At the r2SCAN-L level, Cr2 Hf1 N4 V1 (space group R3m, No. 160) (remark: doubtful; another spin order may be lower) shows a total magnetic moment per formula unit of 3.61 μB. At the r2SCAN level, Fe6 H2 In1 Ni1 (space group Fm3̄m, No. 225) shows a total magnetic moment per formula unit of 16.38 μB. At the r2SCAN level, Zn3CoS4 (space group P-43m) shows a total magnetic moment per formula unit of 0.00 μB. At the r2SCAN level, isoferroplatinum (FePt₃) (remark: not the ground state) shows a total magnetic moment per formula unit of 4.73 μB. According to r2SCAN+rVV10, Se5 Tl2 U2 (space group Cmce, No. 64) has a total magnetic moment per formula unit of 4.00 μB. According to HSEsol, Ba5 Nb4 O15 (space group P3̄m1, No. 164) has a total magnetic moment per formula unit of 0.00 μB. At the r2SCAN level, Co4Cu5 (space group I4/mmm) (remark: another spin order may be lower) shows a total magnetic moment per formula unit of 7.37 μB. At the r2SCAN level, Ba1 La1 N3 Sn2 (space group C2/m, No. 12) shows a total magnetic moment per formula unit of 0.00 μB. At the r2SCAN+rVV10 level, Bi1 Co1 O9 Sr2 Ti2 (space group P3c1, No. 158) shows a total magnetic moment per formula unit of 0.00 μB. At the r2SCAN level, Fe1 P1 Ru1 (space group Pnma, No. 62) shows a total magnetic moment per formula unit of 0.00 μB. At the vdW-DF-C09 level, TiBiRu2O6 (space group R3) (remark: another spin order may be lower) shows a total magnetic moment per formula unit of 0.98 μB. According to r2SCAN+rVV10, H4 O4 Os1 Th3 (space group P4/mmm, No. 123) has a total magnetic moment per formula unit of 0.00 μB. At the LDA level, Mn3TlTe3 (space group P63/m) (remark: another spin order may be lower) shows a total magnetic moment per formula unit of 3.09 μB. According to r2SCAN+rVV10, O6 Rh1 Sc3 (space group R3̄, No. 148) has a total magnetic moment per formula unit of 0.00 μB. At the PBE level, Cs1 I2 Rb1 (space group R3̄m, No. 166) shows a total magnetic moment per formula unit of 0.00 μB. According to r2SCAN+U, Ba1 O5 V2 (space group Pmmn, No. 59) has a total magnetic moment per formula unit of 0.00 μB. According to PBEsol, F6 Li1 Ru1 (space group R3̄, No. 148) (remark: other calculations of this phase find no net moment) has a total magnetic moment per formula unit of 3.00 μB. According to r2SCAN, Si1 Ta1 V1 (space group I4/mmm, No. 139) has a total magnetic moment per formula unit of 0.00 μB. According to r2SCAN, Mn4Co8Sb3As (space group Pm-3m) has a total magnetic moment per formula unit of 24.0 μB. According to r2SCAN, Na15 Sn4 (space group I4̄3d, No. 220) has a total magnetic moment per formula unit of 0.00 μB. At the r2SCAN level, BaH2 (space group P4/nmm) shows a total magnetic moment per formula unit of 0.00 μB. According to r2SCAN+rVV10, KAuPaTe3 (space group Cmcm) has a total magnetic moment per formula unit of 0.00 μB. According to r2SCAN+rVV10, Ag2 Mg1 S4 Sn1 (space group I4̄, No. 82) has a total magnetic moment per formula unit of 0.00 μB. According to r2SCAN, B20 RhSi (space group P213) has a total magnetic moment per formula unit of 0.00 μB.